* Y₄Fe₄InGa (C2/m): GGA-PBEsol compression modulus 90 GPa
* CoNiCu₁₀ (C2/m): SevenNet-l3i5 (machine-learned potential) compression modulus 173 GPa
* MoPt₅ (Cmmm): EAM (force field) compression modulus 246 GPa
* BaSr2Pt (Cc): r²SCAN compression modulus 18 GPa
* La4RhIrSe2 (P2/m): r2SCAN+rVV10 compression modulus 75 GPa
* KPrSiSe₄ (P2₁): r2SCAN+rVV10 compression modulus 25 GPa
* Ti₄SnC₂As (P6̄m2): r²SCAN compression modulus 161 GPa
* Zr₂TcCu (Fm3̄m): r²SCAN compression modulus 153 GPa
* KMnP (P4/nmm): r2SCAN+rVV10 compression modulus 35 GPa
* PtVO₄ (Pmc2₁): r2SCAN+U compression modulus 139 GPa
* Na3AlSe3 (P21/c): r2SCAN+rVV10 compression modulus 26 GPa
* In₃ScO₆ (R3̄): GGA-PBEsol compression modulus 161 GPa